DFT results

Formula  Symmetry  Theory  Bulk modulus B [GPa]
tetragonal Y3CoRuAu4Si6  I-4m2  r2SCAN  141
magnesium manganese orthosilicate olivine  -  r2SCAN+rVV10  133